Computed values

cubic cesium lithium fluoride (CsLi<sub>4</sub>F<sub>5</sub>) (space group F-43m, no. 216) by HSE06 => unit cell volume 546.8 Å³, number of formula units Z 4
Heusler MnAu<sub>2</sub>Al by MACE-MPA-0 (machine-learned potential) => unit cell volume (16 atoms) 260.9 Å³, volume per atom 16.31 Å³